Task: estimate the r2SCAN+rVV10 result for Cu3Mn3Te8 (R-3m).
Answer: volume of the unit cell (hexagonal axes) 1040 Å³ and number of formula units Z 3